Task: estimate the r2SCAN meta-GGA result for Ba₂MgAg₃As₄ in #115.
Answer: field gradient Vzz (Ba) 2.28 ×10²¹ V/m², field gradient's asymmetry (Ba) 0.52, quadrupole coupling size (Ba) 13.0 MHz, highest NQR line (Ba) 6.81 MHz, field gradient Vzz (Mg) 0.08 ×10²¹ V/m² and field gradient's asymmetry (Mg) 0.00

Q: What does r²SCAN+rVV10 give for I-phase Cu₂MoS₄?
A: The field gradient Vzz (Cu) is -1.56 ×10²¹ V/m², the field gradient's asymmetry (Cu) is 0.95, the quadrupole coupling size (Cu) is 8.32 MHz, the highest NQR line (Cu) is 4.75 MHz, the field gradient Vzz (Mo) is 3.30 ×10²¹ V/m² and the field gradient's asymmetry (Mo) is 0.00.

Task: estimate the r2SCAN meta-GGA result for ScNiZn in #62.
Answer: field gradient Vzz (Sc) 1.66 ×10²¹ V/m², field gradient's asymmetry (Sc) 0.01, quadrupole coupling size (Sc) 8.85 MHz, highest NQR line (Sc) 1.90 MHz, field gradient Vzz (Ni) 4.40 ×10²¹ V/m² and field gradient's asymmetry (Ni) 0.69

Task: estimate the r2SCAN meta-GGA result for Mg₂Pt₃O₈ in #166.
Answer: field gradient Vzz (Mg) -0.55 ×10²¹ V/m², field gradient's asymmetry (Mg) 0.00, quadrupole coupling size (Mg) 2.65 MHz and highest NQR line (Mg) 0.794 MHz